First-principles data

* trigonal WMoBaO6 in P-31m, #162: DFT-PBEsol (remark: doubtful: a missing or small moment may come from starting with too little spin, or none; another spin order may be lower) total magnetic moment per formula unit 1.12 μB
* Ru2MnGe in Fm-3m: PBE0 (remark: in its own antiferromagnetic order) net magnetic moment 0.00 μB per formula unit
* tetragonal VMnNaF6 in P4_2nm, #102: DFT (LDA) (remark: other calculations of this phase find no net moment) magnetic moment 7.00 μB per formula unit
* orthorhombic ZrB (zirconium monoboride) in Pbam, #55: DFT-PBE total spin moment 0.00 μB per formula unit
* orthorhombic Pd3CoO6 in Cmmm, #65: r2SCAN+U total spin moment per formula unit 0.00 μB
* AgCrP2Se6 in C2/c: r2SCAN+rVV10 (remark: the magnetic order is undecided) total magnetic moment 0.00 μB per formula unit
* orthorhombic Li2ZnGeO4 (lithium zinc germanate) in Cmc2_1, #36: DFT (r2SCAN) net magnetic moment 0.00 μB per formula unit
* tetragonal InRh2Sm2 in P4/mbm, #127: DFT (r2SCAN) (remark: 4f moments left out) total magnetic moment per formula unit 0.00 μB
* orthorhombic Al3ScO6 in Pca2_1, #29: DFT (r2SCAN) magnetic moment 0.00 μB/formula unit
* tetragonal CuAg2Co in P4/mmm, #123: HSE12s (remark: another spin order may be lower) magnetic moment 2.61 μB/formula unit
* CaZn(AsO4)(OH) in P212121: DFT (r2SCAN) magnetic moment per formula unit 0.00 μB
* Mg2Ga2O5 in Cm: DFT (r2SCAN) total spin moment 0.00 μB per formula unit
* cubic WScCl6 in Fm-3m, #225: r2SCANh magnetic moment per formula unit 0.00 μB
* triclinic FeNiNa2O4 in P-1, #2: r2SCAN+U total magnetic moment 0.00 μB per formula unit
* cubic GaCoRhMn in F-43m, #216: DFT (r2SCAN) (remark: other calculations of this phase find no net moment) total magnetic moment per formula unit 4.58 μB
* cubic FeV in Pm-3m, #221: DFT (r2SCAN) (remark: doubtful) magnetic moment per formula unit 0.78 μB